DFT results

Within r2SCAN, an ordered Sn<sub>0.75</sub>Ge<sub>0.25</sub>(100) slab (P-4m2) (a half layer of SnGe termination above 2 Sn) is found to have an electron work function of 4.64 eV.

Within r²SCAN+rVV10, WMoSe3S (P-6m2) is found to have a principal EFG component V<sub>zz</sub> at the Mo site of -6.53 ×10²¹ V/m², a η of the EFG at Mo of 0.00, a magnitude of the Mo quadrupole coupling constant of 3.47 MHz, a highest-frequency Mo NQR line of 1.04 MHz, a principal EFG component V<sub>zz</sub> at the S site of -5.55 ×10²¹ V/m² and a η of the EFG at S of 0.00.